[PET-OMat-S (machine-learned potential)] Ti2VSi3 (space group Amm2), under 8 GPa: wavenumber of the lowest-lying optical phonon at the Brillouin zone centre (negative if imaginary) = 171.4 1/cm
[r2SCAN with HSE06 band edges] Pd2Si/GaP(110) metal-semiconductor junction (remark: this method failed a lab check: a barrier's change between two contacts on one III–V crystal; this method failed a lab check: a barrier's change between two nitrides or other such compounds on Si or Ge): barrier height ΦBn = 1.29 eV, barrier height ΦBp = 0.944 eV
[DFT-r2SCAN] SrIn2RuO6 (space group P21/c) (remark: the magnetic order is undecided): magnetization M = 0.15 μB/atom
[r2SCAN+rVV10 with HSE06 band edges] KInBr3 (space group P-3), Se-on-Br substitution, Wyckoff position 6g (0.09, 0.39, 0.12): 0–0 transition energy for electron capture starting from charge state 0 = 1.52 eV, reorganisation energy λ for electron capture by a centre of charge 0 = 0.71 eV, mean phonon energy of the q → q − 1 electron-capture transition with q = 0 = 15 meV, lower limit of the Huang-Rhys parameter for electron capture at q = 0 = 46.1, classical barrier for nonradiative electron capture in the 0 charge state = 0.23 eV, emission maximum assuming radiative electron capture by a center of charge 0 = 0.81 eV
[sX-LDA] CsAuSeS (space group P2/m), 4:4 superlattice: calculated Eg = 1.49 eV
[DFT-r2SCAN] Mn2FeSi (space group F-43m): incompressibility = 136 GPa
[DFT-r2SCAN] BaMgAu2Al2 (space group P-3m1) (remark: doubtful): Drude plasma frequency for light polarized along c = 1.054 eV, ρλ figure of merit for c-axis transport = 266.9 10⁻¹⁶ Ω m²
[r2SCAN+rVV10] AsSe6IF6 (space group P2/c): electron density-of-states effective mass = 2.8 m_0, effective density of states at the conduction band edge at 300 K = 1.2e+20 cm⁻³, energy difference between the first and second conduction bands = 0.25 eV, effective hole mass = 3.6 m_0, mh* (DOS) = 5.6 m_0, valence-band effective DOS at 300 K = 3.3e+20 cm⁻³